Y2OS2 (space group P21/c), O on S's site, site 4e at 0.18 0.63 0.58 | r2SCAN with HSE06 band edges | emission FWHM at 300 K for electron capture in charge state +1: 0.47 eV
Sc5RhAg4(101) surface (space group P4/mmm), 9.7 Å slab | r²SCAN | density of states N(E) averaged over approximately E_F ± 0.2 eV: 0.838 states/eV per atom
Ti2Cr2C3N(11-20) surface (space group R-3m), 5.9 Å slab | r²SCAN | vacuum work function: 4.0 eV
scheelite lanthanum niobate, Ga_Nb, 1 out of 8 | DD-r2SCANH | net magnetic moment of the simulation cell (spin only): 2 μ_B | maximum spin magnetic moment on a single atom: 0.432 μ_B